Calculations on Tm2Te3 (thulium(III) telluride) (space group Fddd, orthorhombic) with r2SCAN+rVV10, harmonic yield a r2SCAN+vdW rms vibrational amplitude of Te per Cartesian direction at 298 K of 0.1 Å.